Computed values

SrCa3Ag8 (R3m) | DFT-r2SCAN (remark: metallic, and in good metals electrons carry most of the heat) | ratio of bulk to shear moduli (K/G): 3.69 | longitudinal sound velocity: 3.45 km/s | transverse sound velocity: 1.54 km/s | average sound velocity: 1.74 km/s | Debye temperature: 183 K | minimal lattice thermal conductivity (k_min): 0.45 W m⁻¹ K⁻¹